compound; symmetry; case; method; γ_surf [J/m^2]
Sr₂Cu₂HfS₅; C2/m, #12; (2 0 1̄) face, outermost layer a half-occupied layer of HfS₂, subsurface Cu; r2SCAN; 0.7